CoAlCrBSe6 in No. 147 / r2SCAN+rVV10 (remark: the magnetic order is undecided) / net magnetic moment 2.93 μB per formula unit
La2O2Se in No. 11 / DFT (PBE) / net magnetic moment 0.00 μB per formula unit
Ga3O(NO2)3(NO3)4 in No. 146 / r2SCAN meta-GGA / net magnetic moment 0.00 μB per formula unit
HgZrTe2 in No. 194 / r2SCAN meta-GGA / net magnetic moment 0.00 μB per formula unit
VSnS4 in No. 14 / PBEsol+SOC (remark: another spin order may be lower) / net magnetic moment 1.13 μB per formula unit
L12 Fe3Ni / DFT (PBEsol) / net magnetic moment 6.02 μB per formula unit
FeZnGe in Pmmm / r2SCAN meta-GGA / net magnetic moment 0.00 μB per formula unit
LaYFe4 in No. 216 / DFT (PBE) / net magnetic moment 7.67 μB per formula unit
Li2Ni3RuO8 in No. 8 / r2SCAN+U / net magnetic moment 2.00 μB per formula unit
CsMoF3 in Pm-3m / DFT (PBE) (remark: another spin order may be lower) / net magnetic moment 4.0 μB per formula unit
CrSBr in Pmmn / DFT-LDA / net magnetic moment 3.0 μB per formula unit
PrGaSe2 in Pm / PBEsol+SOC (remark: another spin order may be lower) / net magnetic moment 1.96 μB per formula unit